Computed values

At the HSE06, harmonic level, BiMg2O4 (C2/m) shows a lowest zone-center optical phonon frequency (HSE06, imaginary shown as negative) of 63 cm-1, a highest Γ-point phonon frequency without LO-TO splitting (HSE06) of 600 cm-1, a minimum phonon frequency over cell-doubling q-points from HSE06 (negative values denote imaginary frequencies) of 36 cm-1, a largest imaginary phonon frequency (HSE06, given as negative, 0 if none) of 0 cm-1, a highest phonon frequency calculated with HSE06 of 630 cm-1 and a HSE06 mean phonon frequency ⟨ω⟩ of 330.4 cm-1.